Calculated properties

Calculations on the MgF2 (100)/HfN (100) interface with r²SCAN+rVV10 (remark: an idealized interface; this method failed its lab check) yield a relaxed-ion A/C of the interface of 0.6 m²/F and an excess equivalent oxide thickness Δteq with ions relaxed in the field of 0.2 angstrom.